DFT results

Task: estimate the r2SCAN result for tetragonal TbB₂C₂ (P4/mbm, #127).
Answer: volume of the conventional unit cell 102.5 Å³ and number of atoms in the cell 10

Task: estimate the r2SCAN+rVV10 result for monoclinic Cs₃Pm₂BiS₆ (C2/m, #12).
Answer: volume of the conventional unit cell (24 atoms) 727.2 Å³ and volume per atom 30.30 Å³

Task: estimate the PET-OMat-S (machine-learned potential) result for orthorhombic Ni₃GeSi (Cmcm, #63).
Answer: volume of the conventional unit cell 250.4 Å³ and number of atoms in the cell 20

Q: What does r2SCAN+rVV10 give for monoclinic Rb₂AgAuI₆ (P2₁, #4)?
A: The volume of the conventional unit cell (20 atoms) is 776.0 Å³.

Task: estimate the r2SCAN result for rhombohedral Al₂Cu₃ (R-3m, #166).
Answer: volume of the conventional unit cell (hexagonal axes) 196.5 Å³ and number of formula units Z 3

Task: estimate the PBEsol result for rhombohedral Zn₂PI (R3m, #160).
Answer: volume of the conventional unit cell (hexagonal axes, Z = 3) 301.3 Å³

Q: What does MACE-MPA-0 (machine-learned potential) give for Zr5S2 (C2/c) (remark: doubtful: it relaxed to a cell whose proportions differ from the given one's by over 8%)?
A: The volume of the conventional unit cell is 557.0 Å³ and the number of atoms in the cell is 28.

Task: estimate the SevenNet-l3i5 (machine-learned potential) result for tetragonal WGeSi (I4mm, #107).
Answer: volume of the conventional unit cell 86.98 Å³, number of atoms in the cell 6 and volume per atom 14.50 Å³

Task: estimate the r2SCAN result for monoclinic Hf₂ZrPd₄As₄ (Pm, #6).
Answer: volume of the conventional unit cell 198.4 Å³, number of formula units Z 1 and volume per atom 18.04 Å³

Q: What does PET-MAD-S 1.6 (machine-learned potential) give for orthorhombic ordered Hf₀.₂₅Ti₀.₇₅Si₂ (C222, #21)?
A: The volume of the conventional unit cell (24 atoms) is 347.4 Å³.

Task: estimate the r2SCAN result for monoclinic LaMg₃Co (P2₁/m, #11).
Answer: volume of the conventional unit cell 224.5 Å³ and number of formula units Z 2

Q: What does PET-MAD-S 1.6 (machine-learned potential) give for rhombohedral Hg₂AsCl (R3m, #160)?
A: The volume of the conventional unit cell (hexagonal axes, 12 atoms) is 364.4 Å³.

Task: estimate the PBEsol result for Zr3TiN (C2/m).
Answer: volume of the conventional unit cell 353.2 Å³, number of formula units Z 4 and volume per atom 17.66 Å³

Task: estimate the r2SCANh result for Na3Ga3Te2O12 (Ia-3d).
Answer: volume of the conventional unit cell (160 atoms) 1878 Å³

Task: estimate the SevenNet-0 (machine-learned potential) result for tetragonal Ba₂Sr₂As₂O (I4/mmm, #139).
Answer: volume of the conventional unit cell 421.9 Å³ and number of atoms in the cell 14

Q: What does r2SCAN+rVV10 give for trigonal HfSeTe (P3m1, #156)?
A: The volume of the conventional unit cell is 84.16 Å³, the number of atoms in the cell is 3 and the volume per atom is 28.05 Å³.

Q: What does LDA give for trigonal Hf₁₂Ti₉Mo₄Sn₁₅ (P-31m, #162)?
A: The volume of the conventional unit cell (Z = 2) is 1514 Å³.

Q: What does r2SCAN+rVV10 give for C13H10N2O6S (P-1)?
A: The volume of the conventional unit cell (Z = 2) is 617.6 Å³ and the volume per atom is 9.650 Å³.

Task: estimate the r2SCAN+SOC result for orthorhombic Cu₂SnTe₃ (Imm2, #44).
Answer: volume of the conventional unit cell 345.0 Å³ and number of atoms in the cell 12

Task: estimate the r2SCAN+D3(BJ)-ATM result for hexagonal BaZnOS (barium zinc oxysulfide) (P6₃mc, #186).
Answer: volume of the conventional unit cell 169.8 Å³ and number of atoms in the cell 8

Q: What does PBE give for MgNi3C (Pm-3m)?
A: The volume of the conventional unit cell is 55.70 Å³, the number of formula units Z is 1 and the volume per atom is 11.14 Å³.

Q: What does PBEsol give for cubic Laves phase NbCo₂?
A: The volume of the conventional unit cell (24 atoms) is 293.5 Å³ and the volume per atom is 12.23 Å³.

Q: What does N12 give for hexagonal KBaAs (P-62m, #189)?
A: The volume of the conventional unit cell is 310.1 Å³ and the number of formula units Z is 3.

Q: What does PBE give for Ga5AlP6 (Cm)?
A: The volume of the conventional unit cell (Z = 2) is 500.4 Å³.